At the r2SCAN+rVV10 with HSE06 band edges level, the point defect P_Si in AgCuZnSiTe4 in I-4 (at the defect's most favorable μ limit) shows a ΔE_f(q = +1) with the Fermi energy at the VBM of 1.11 eV, a ΔE_f(q = 0) with the Fermi energy at the VBM of 1.44 eV and a ΔE_f(q = -1) with the Fermi energy at the VBM of 2.18 eV.
According to DFT (r2SCAN), Pd4Ag3Ga in I4/mmm has an avg. Bader vol. (Pd) of 16.5 Å³, an avg. Bader vol. (Ag) of 15.6 Å³ and an avg. Bader vol. (Ga) of 12.3 Å³.
According to DFT (r2SCAN), PbPtNpO6 in P-31c has a Np 6d orbital occupancy per atom of 1.6, a mean energy of the filled neptunium 6d states measured from the valence band edge of -4.29 eV, a Np 5f orbital occupancy per atom of 3.6, a mean energy of the filled neptunium 5f states measured from the valence band edge of -1.66 eV, an O 2p orbital occupancy per atom of 4.6 and a mean energy of the filled oxygen 2p states measured from the valence band edge of -3.18 eV.
At the hybrid DFT (HSE06) level, AgAsSe2 in R-3m shows a computed band-gap energy of 0.38 eV. Measurements on AgAsSe2 (rocksalt (B1), Fm-3m) find a band gap of 0.9 eV.